Simulation summary

At the PET-OMAD-S (machine-learned potential) level, MoSn₂ [P6₂22] shows a volume of the unit cell (Z = 3) of 171.7 Å³.
At the PBEsol level, O₃SnZn [R32] shows a volume of the unit cell (hexagonal axes, Z = 6) of 343.1 Å³.
According to r2SCAN, Al₃Li₂O₅ [P3̄m1] has a volume of the unit cell (Z = 2) of 168.2 Å³.
At the r²SCAN+rVV10 level, CuIn5S8 [F-43m] shows a volume of the unit cell of 1220 Å³ and a number of formula units Z of 4.
According to PET-OMAD-S (machine-learned potential), InO₄W [Pmmm] has a volume of the unit cell (12 atoms) of 146.7 Å³ and a volume per atom of 12.22 Å³.
According to r2SCAN, mullite-type Bi₂Ga₄O₉ has a volume of the unit cell (30 atoms) of 390.9 Å³.
At the r2SCAN level, Ba₃GaPt₃ [C2/m] shows a volume of the unit cell (Z = 4) of 794.9 Å³ and a volume per atom of 28.39 Å³.
According to r2SCAN, Br₅MnSc [C2/c] has a volume of the unit cell of 924.4 Å³ and a number of atoms in the cell of 28.
At the r²SCAN+rVV10 level, t-Bi₂Pt shows a volume of the unit cell of 234.0 Å³, a number of formula units Z of 3 and a volume per atom of 26.00 Å³.
At the SevenNet-0 (machine-learned potential) level, C₂Hf₃Mo₃N₄ [P3̄m1] shows a volume of the unit cell of 136.7 Å³ and a number of atoms in the cell of 12.
At the revTPSS level, ScZn₂Zr [Fm3̄m] shows a volume of the unit cell (16 atoms) of 281.4 Å³.
At the r2SCAN level, tetragonal perovskite O₃PbV shows a volume of the unit cell of 68.35 Å³ and a number of atoms in the cell of 5.
According to PBEsol, ordered Hf₀.₂₅Zr₀.₂₅Ti₀.₅Si [Pm] has a volume of the unit cell (8 atoms) of 126.1 Å³ and a volume per atom of 15.76 Å³.
According to r2SCAN, Ta2Nb2Pt5 [Immm] has a volume of the unit cell (Z = 2) of 293.6 Å³.
According to PBEsol, CuNiO₂ [I4₁22] has a volume of the unit cell of 161.8 Å³ and a number of formula units Z of 4.
At the HSE06 level, TiV3In2C2 [P3m1] shows a volume of the unit cell (Z = 1) of 107.0 Å³.
At the BLYP level, cubic Laves phase HfMo₂ shows a volume of the unit cell of 449.5 Å³ and a number of atoms in the cell of 24.
According to PBEsol, CsRbAlInO4 [P2/m] has a volume of the unit cell of 116.4 Å³ and a number of atoms in the cell of 8.
According to PBEsol, AlNbRu [Pmma] has a volume of the unit cell (Z = 8) of 366.2 Å³.
At the r2SCAN level, LuFeNS [P4/mmm] (remark: not the ground state) shows a volume of the unit cell (4 atoms) of 58.94 Å³.
According to r2SCAN, TiGeO4 [Pnc2] has a volume of the unit cell of 116.2 Å³ and a number of atoms in the cell of 12.
At the r2SCAN level, CaY6Ag [P-6m2] shows a volume of the unit cell (Z = 1) of 249.9 Å³.
According to PET-OMat-S (machine-learned potential), CSi [Imm2] has a volume of the unit cell of 132.0 Å³ and a number of atoms in the cell of 12.
At the r2SCAN level, CaCu₂S₂ [P3̄m1] shows a volume of the unit cell (5 atoms) of 85.45 Å³.
At the PBEsol level, KLaO₆Si₂ [Pmn2₁] shows a volume of the unit cell (20 atoms) of 312.3 Å³ and a volume per atom of 15.61 Å³.
According to r2SCAN, Ni3Ge [I4/mmm] has a volume of the unit cell (Z = 2) of 88.32 Å³ and a volume per atom of 11.04 Å³.
At the PET-OMAD-S (machine-learned potential) level, InGa2PBi2 [I-4m2] shows a volume of the unit cell (12 atoms) of 349.5 Å³ and a volume per atom of 29.13 Å³.
According to PET-MAD-S 1.6 (machine-learned potential), hexagonal O₃W [P6/mmm] has a volume of the unit cell of 178.9 Å³, a number of atoms in the cell of 12 and a volume per atom of 14.91 Å³.
According to PBEsol, SnTi₅ [Cmmm] has a volume of the unit cell of 206.9 Å³ and a number of atoms in the cell of 12.
According to OFR2, Ge₂PtRhTi₂ [P6̄m2] has a volume of the unit cell (Z = 1) of 88.82 Å³ and a volume per atom of 14.80 Å³.
At the MACE-MPA-0 (machine-learned potential) level, GeSi3 [Pmmn] shows a volume of the unit cell of 168.5 Å³ and a number of formula units Z of 2.
At the r²SCAN+rVV10 level, rock-salt BN shows a volume of the unit cell (8 atoms) of 42.51 Å³ and a volume per atom of 5.314 Å³.